DFT results

- Sn₂BiScSe₂S₃ (space group Cm): PET-OMat-S (machine-learned potential) cell volume 493.0 Å³, number of formula units Z 2, volume per atom 27.39 Å³